DFT results

Calculations on La2MnAgAs2O2 in P-4m2, No. 115 (temp. 300 K) with r2SCAN yield a median free path ℓ of the phonons that carry heat of 9.7 nm, a median group velocity v_g of the heat carriers of 2.2 km s⁻¹ and a median heat-carrier lifetime of 6.4 ps. With r2SCAN+rVV10, we obtain for Sr4Bi3 in I-43d, No. 220 a B_0 of 33 GPa. With r2SCAN, we obtain for Cu3Ga in Pm-3m, No. 221 an enthalpy of formation of -0.10 eV atom⁻¹. Calculations on Cs4ZnAs2 in R-3m, No. 166 with PBEsol (remark: doubtful) yield a static relative permittivity of 9.3. With AM05, we obtain for CaAg2In in Fm-3m, No. 225 (remark: doubtful) an avg. Fermi velocity v_F of 8.000 10⁵ m/s. Calculations on Fr2RuO2F4 in C2/m, No. 12 with r2SCAN yield an electron band mass of 6.30 m0. With r2SCAN shifted to the HSE06 gap, we obtain for BiHfZrO6 in Cmm2, No. 35 a theoretical onset energy in excess of the band gap E_g of 0.36 eV, a direct optical absorption onset E_onset at 10 μm⁻¹ of 3.41 eV, a direct contribution to the absorption coefficient at 589 nm of 3.7 per μm and a maximum theoretical PV efficiency for a 0.5-micrometer-thick absorber (direct absorption only) of 18.6 %. Calculations on Zr replacing Ti (Zr_Ti) in Hf2TiGeO8 in Pmmm, No. 47 (1/4 substitution) with CAM-B3LYP yield a theoretical largest spacing between adjacent energy levels near the Fermi level of 6.647 eV and a theoretical occupied-unoccupied gap of 6.647 eV. With r2SCAN+rVV10, we obtain for half-Heusler ScNiSb(100) in F-43m, No. 216 a surface electron affinity χ from a semilocal functional of 3.51 eV and a surface semilocal ionization energy of 3.86 eV. Calculations on YScSe3 in Pnma, No. 62 with r2SCAN yield a theoretical direct band gap of 1.80 eV. Calculations on Ba2In4Ga3Ge in P-4m2, No. 115 with r2SCAN yield a real dielectric function ε_1(633 nm) of -1.4 and an imaginary permittivity ε″ at 633 nm of 25. With r2SCAN and r2SCAN+rVV10, we obtain for BaAg2HfSe4 in I222, No. 23 (remark: signs depend on the cell's orientation) a lattice contribution to the linear electro-optic coefficient r52 of -3.90 pm/V, a lattice contribution to the linear electro-optic coefficient r41 of -3.15 pm/V and a lattice contribution to the linear electro-optic coefficient r63 of -3.15 pm/V. Calculations on CsTl2TiI6 in P1, No. 1 with r2SCAN+U+rVV10 yield a Curie point of 1.8 K, a T_MF of 2.5 K, a Curie-Weiss temperature θ_CW of 2.5 K and a bandwidth of the spin-wave dispersion of 1.9 meV. With r2SCAN, we obtain for Ba3Mg2Zn3 in Cmcm a V_zz(Mg) of -0.62 ×10²¹ V/m², a η of the EFG at Mg of 0.08, a modulus of the magnesium nuclear quadrupole coupling e²Qq/h of 3.00 MHz and a highest Mg NQR frequency of 0.899 MHz. With r2SCAN, we obtain for LiSrP in P-6m2, No. 187 a frequency of the lowest Γ-point optical mode (negative values denote imaginary frequencies) of 131.1 1/cm. With r2SCAN, we obtain for YMg3Ir in P21/m a real dielectric function ε_1(633 nm) of -7.5 and an imaginary permittivity ε″ at 633 nm of 15. With r2SCAN, we obtain for LaMg3In2 in C2/m a shear modulus of 26.6 GPa, a Young's modulus of 67.0 GPa, a Poisson's ratio of 0.26, a theoretical density of 4.77 g/cm³, a bulk modulus −V(∂P/∂V) of 45.1 GPa and a Ranganathan–Ostoja-Starzewski anisotropy index of 1.2. With r2SCAN+rVV10, we obtain for non-crystalline (Al2O3)0.409(HfO2)0.485(Ta2O5)0.106 (remark: a learned potential made the glass; this method failed its lab check; its conductivities tend to be low) a κ_AF(100 K) of 0.367 W/m-K, a κ_AF(150 K) of 0.545 W/m-K, a κ_AF(200 K) of 0.686 W/m-K, a κ_AF(250 K) of 0.793 W/m-K, a κ_AF(400 K) of 0.978 W/m-K and a κ_AF(500 K) of 1.04 W/m-K. Calculations on CdZnPb2As4 in I-4 with HSE06, intrinsic part, bands filled at 300 K yield a spin Hall conductivity (HSE06) of 13 ħ/e S/cm and a σ_SH (HSE06, spin ∥ spin current) of 16 ħ/e S/cm. Calculations on Tl2MnPuCl8 in P2/m, No. 10 with r2SCAN+U+rVV10 yield a hull distance of 80 meV/atom, a theoretical density of 4.62 g/cm³ and a DFT+SOC formation energy of -1.580 eV atom⁻¹. Calculations on TeAsBr in C2/m, No. 12 with rev-vdW-DF2 yield a hole effective mass (harmonic mean over directions) of 0.587 m0. With at 0 K, r2SCAN+rVV10, we obtain for BaBS3 in P1, No. 1 a maximum clamped Pockels coefficient r^S of 4.21 pm/V, a constant-strain EO figure of merit n³r in the most favorable direction of 38.3 pm/V and a maximum clamped EO figure of merit n³r/ε_r (ε_r in the field direction) of 3.75 pm/V. Calculations on CaY2MoO6 in P1, No. 1 with r2SCAN+U yield a hull distance of 73 meV/atom and a theoretical density of 4.97 g/cm³. With Boltzmann equation in PET-MAD, on a structure that the potential relaxed and DFT didn't, we obtain for ordered Cs0.5K3Na0.5PbGe3 in Pa-3, No. 205 (temperature: 300) an average lattice thermal conductivity at 300 K from the Boltzmann transport equation with a machine-learned potential of 0.22 W/m-K, a BTE-calculated κ_latt in the direction of easiest heat flow at 300 K (ML interatomic potential) of 0.22 W/m-K, a LTC in the most thermally resistive direction at 300 K from the phonon Boltzmann equation with MLIP force constants of 0.22 W/m-K, a κ_L,max/κ_L,min at 300 K (MLIP, BTE) of 1.00, an average isotopically pure lattice thermal conductivity at 300 K (BTE, machine-learning potential) of 0.22 W/m-K and an average phonon broadening relative to mode frequency at 300 K from the BTE with a machine-learning force field of 5.88 %. With r2SCAN, we obtain for α-SrCN2(010) in Pnma, No. 62 (SrCN2 termination above SrCN2) a surface formation energy of 0.66 J m⁻². Calculations on TiFeIrGa in F-43m, No. 216 with r2SCAN yield a magnitude of the Fe spin magnetic moment with spin-orbit coupling of 0.83 μ_B. With r2SCAN+rVV10, we obtain for Ba4SbI3 in P2/c, No. 13 an electronic density of states at the Fermi level N(E_F) of 0.49 per eV per atom. With r2SCAN+rVV10, we obtain for Tl5In3Se8 in P-42m, No. 111 an average atomic basin volume of thallium from Bader analysis of 27.0 Å3, an average atomic basin volume of indium from Bader analysis of 19.4 Å3 and an average atomic basin volume of selenium from Bader analysis of 31.8 Å3. Calculations on Mg2ZnS3 in Cc, No. 9 with TASK yield a theoretical bandgap energy of 5.06 eV. With r2SCAN, we obtain for Zr6C3N2 in C2/m, No. 12 an RMS atomic displacement (Zr, a axis, 298 K) of 0.052 Å, a √⟨u_b²⟩ of Zr at 298 K of 0.052 Å, a u_rms of Zr along c at 298 K of 0.051 Å, an RMS atomic displacement (C, a axis, 298 K) of 0.061 Å, a √⟨u_b²⟩ of C at 298 K of 0.061 Å and a u_rms of C along c at 298 K of 0.063 Å. Calculations on SmCuSb2 in P4/nmm, No. 129 with r2SCAN yield an occupation n_5p per Sb atom of 3.6 and a centroid of the occupied Sb 5p PDOS (E_F = 0) of -3.10 eV. With r2SCAN, we obtain for SrCaCdO2Cl2 in Cm, No. 8 an enthalpy of formation of -2.43 eV atom⁻¹.